Calculated properties

Within r2SCAN+U, Pt2VO6 in C2/m is found to have an average sound velocity vm of 2.95 km s⁻¹, a maximum sound velocity over all directions of 7.17 km s⁻¹, a min. single-crystal sound speed (all directions) of 1.47 km s⁻¹, a characteristic acoustic impedance of the polycrystalline material of 49.8 MRayl and a Cahill–Watson–Pohl κL,min at T = 300 K of 1.07 W/(m·K).